r2SCAN + SOC gives GaRhFeTa in F-43m, #216 a m_L(Fe) with spins along the c direction of 0.047 μ_B and a m_orb(Fe) for M ∥ a of 0.043 μ_B.
r2SCAN + SOC predicts that Cr3Si in Pm-3n has an orbital magnetic moment of chromium with spins along [1 −1 −1] of -0.004 μ_B.
r2SCAN + SOC gives AuCo6Y12 in Im-3, #204 a m_orb(Y) for M ∥ a of -0.003 μ_B, a m_orb(Co) for M ∥ a of 0.042 μ_B and a m_orb(Au) for M ∥ a of -0.004 μ_B.
r2SCAN + SOC predicts that Co3Sc2Si in P63/mmc, #194 has a m_L(Co) with spins along the c direction of 0.059 μ_B, a m_orb(Sc) for M ∥ a of -0.002 μ_B and a m_orb(Co) for M ∥ a of 0.060 μ_B.
r2SCAN + SOC gives CrPdAs in P-62m a m_L(Pd) with spins along the c direction of 0.006 μ_B and a m_orb(Pd) for M ∥ a of 0.014 μ_B.
r2SCAN + SOC predicts that ScNiPt2 in P4/mmm has a m_orb(Pt) for M ∥ a of 0.030 μ_B.
r2SCAN + SOC predicts that ZnVY2N in P4/mmm, #123 has a m_L(V) with spins along the c direction of -0.028 μ_B and a m_orb(V) for M ∥ a of -0.023 μ_B.
r2SCAN + SOC predicts that HfMn4P2 in P42/mnm has a m_L(Hf) with spins along the c direction of -0.002 μ_B and a m_orb(Hf) for M ∥ a of -0.005 μ_B.
r2SCAN + SOC predicts that CoFeHf2 in Fm-3m, #225 has a m_orb(Hf) for M ∥ a of -0.022 μ_B, a m_orb(Fe) for M ∥ a of 0.013 μ_B and a m_orb(Co) for M ∥ a of 0.061 μ_B.
r2SCAN + SOC predicts that MoFe2Ge3 in Pmc21 has a m_orb(Mo) for M ∥ a of -0.003 μ_B and a μ_orb of Mo (spins ∥ b) of -0.004 μ_B.
r2SCAN + SOC predicts that AlZnIr2Co2V2 in P-4m2, #115 has a m_orb(Ir) for M ∥ a of 0.006 μ_B.
r2SCAN + SOC gives Ni5Fe2Zr2 in C2/m, #12 a m_orb(Zr) for M ∥ [0.40 0 1] of -0.005 μ_B and a m_orb(Fe) for M ∥ [0.40 0 1] of 0.055 μ_B.
r2SCAN + SOC gives Zn2MnPd2O8 in C2/m a m_orb(Mn) for M ∥ [−0.11 1 0.04] of -0.013 μ_B.
r2SCAN + SOC gives Pd4FeV in Pmmm, #47 a μ_orb of V (spins ∥ b) of -0.013 μ_B and a m_L(V) with spins along the c direction of 0.010 μ_B.
r2SCAN + SOC gives Pt3MnZr2Si4 in P-4m2, #115 a m_orb(Zr) for M ∥ a of -0.003 μ_B and a m_orb(Mn) for M ∥ a of 0.051 μ_B.
r2SCAN + SOC predicts that Al3FeHf2 in P63/mmc, #194 has a m_L(Fe) with spins along the c direction of 0.084 μ_B and an orbital magnetic moment of iron with spins along [120] of 0.076 μ_B.